DFT results

[r2SCAN meta-GGA] F_i at the SiO2/Si0.5Ge0.5(001) heterointerface, areal density 1.62 × 10¹⁴ cm⁻² (remark: another sort of site lies lower; energies inside the insulator are largely the cost of charging the slab; a lone dopant may differ; an idealized interface; this method failed its lab check): energy relative to the main interface site (as an interstitial, in the interior of Si0.5Ge0.5) = 1.67 eV, energy relative to the main interface site (as an interstitial, in the interface) = 0.00 eV, energy relative to the main interface site (in place of O, in the interface) = -0.12 eV, energy relative to the main interface site (as an interstitial, in the interior of SiO2) = 2.48 eV, energy relative to the main interface site (in place of O, in the interior of SiO2) = 1.03 eV
[r2SCAN meta-GGA] substitutional Pd on the Ni site at the NiSi0.5Ge0.5(010)/Si0.5Ge0.5(001) interface, areal density 1.62 × 10¹⁴ cm⁻² (remark: an idealized interface; this method failed its lab check): energy relative to the main interface site (in place of Si, in the interior of Si0.5Ge0.5) = 1.91 eV, energy relative to the main interface site (in place of Ge, in the interior of Si0.5Ge0.5) = 1.84 eV, energy relative to the main interface site (in place of Ni, in the second atomic layer of NiSi0.5Ge0.5) = 0.00 eV, energy relative to the main interface site (in place of Ni, in the third atomic layer of NiSi0.5Ge0.5) = 0.36 eV, energy relative to the main interface site (in place of Ni, in the interior of NiSi0.5Ge0.5) = 0.26 eV